Simulation summary

| compound | method | valence offset (film less substrate) [eV] | conduction offset (film less substrate) [eV] |
|---|---|---|---|
| ZrSe2(0001)/MgF2(110) heterostructure | r2SCAN+rVV10 with HSE06 band edges | 5.53 | -3.25 |